DFT results

Formula & Symmetry & Theory & Remark & Lowest q = 0 optical phonon frequency ν_opt (minus sign if imaginary) [cm⁻¹] \\
\hline
AgSO3 & P21/m & HSEsol & doubtful: this method may have relaxed the cell to another structure than the given one & -392.1 \\